Computed values

Sr3V2MoGe3 in Pmma by r2SCAN => conventional cell volume 1699 Å³, number of formula units Z 8, volume per atom 23.60 Å³
NbCo2Cu in Immm by vdW-DF3-opt1 => volume of the unit cell (8 atoms) 96.45 Å³
AlGaInAs3 in Cc, no. 9 by r2SCAN => cell volume V (Z = 4) 588.9 Å³, volume per atom 24.54 Å³
Ca2Ga4Se7S in Pm by r2SCAN => unit cell volume (14 atoms) 351.0 Å³
TaZr2HfO8 in C222, no. 21 by PBEsol => volume of the unit cell 331.0 Å³, number of atoms in the cell 24, volume per atom 13.79 Å³
Sc2Al2B3N7 in Imm2 by r2SCAN => cell volume V (28 atoms) 260.4 Å³
PtRu in P-3m1, no. 164 by r2SCAN => unit cell volume (Z = 2) 57.91 Å³
FeCo2Si in Fm-3m, no. 225 by PBEsol => unit cell volume (Z = 4) 170.7 Å³
TiUPaO6 in P-1, no. 2 by r2SCAN => cell volume V (18 atoms) 226.1 Å³
Ga2Co15Ce2 in R-3m, no. 166 by r2SCAN => unit cell volume (hexagonal axes) 742.7 Å³, number of formula units Z 3
Mg6NiO8 in Fm-3m by r2SCAN+U => unit-cell volume (60 atoms) 577.2 Å³
GaZnCa2 in Fm-3m, no. 225 by PET-OMat-S (machine-learned potential) => unit-cell volume (16 atoms) 397.8 Å³
AlBC in Cmcm, no. 63 by PBE => unit-cell volume (12 atoms) 111.2 Å³
Ta2Hf3CsB12 in Pbcm, no. 57 by r2SCAN => unit cell volume 936.7 Å³, number of formula units Z 4, volume per atom 13.01 Å³
SnWV6 in Pm-3, no. 200 by HSE06 => unit cell volume (Z = 1) 114.4 Å³
CaScRh2 in P4/mmm by r2SCAN => conventional cell volume 72.16 Å³, number of atoms in the cell 4, volume per atom 18.04 Å³